First-principles data

crystal & space group & system & experimental value & functional & remark & calculated energy gap [eV] \\
\hline
In$_5$As$_2$Sb$_3$ & #44 & ε$_{biax}$ = -3% in the (001) plane & unstrained InAs0.4Sb0.6 (alloy, F-43m): optical gap 0.1 eV (298 K, approximate composition of gap minimum; may be raised by Moss-Burstein shift, optical absorption) & LDA & - & 0.00 \\
NdPuZn$_2$Sb$_2$O$_2$ & #99 & - & - & HSE06 & 4f levels left out & 0.74 \\
CdPb$_2$ZnO$_4$ & #44 & under 5 GPa pressure & - & HSE06 & - & 2.32 \\
Mg$_2$V$_2$O$_7$ (magnesium pyrovanadate) & #12 & ε$_{biax}$ = -1.5% in the (100) plane & - & HSE06 & - & 4.14 \\
PbAu$_2$Cl$_8$ & #97 & - & - & r2SCAN+rVV10 & - & 1.41 \\
LiHI & #12 & - & - & HSE06 & - & 5.75 \\
EuTl2Sn & Cmcm & - & - & HSE06 & - & 0.00 \\
Y$_3$RuPt$_2$InSn$_2$ & #38 & - & - & HSE06 & - & 0.00 \\
CsBa$_2$GaTe$_4$ & #62 & - & - & HSE06 & - & 2.56 \\
V8Cr3W & C2/m & - & - & HSE06 & - & 0.00 \\
Mo$_4$Cu & #87 & in the unit cell of Mo$_4$Ag & - & HSE06 & - & 0.00 \\
zincblende gallium mononitride & #216 & - & band gap 3.27 eV (zincblende, direct) & HSE06+D3 & - & 3.17 \\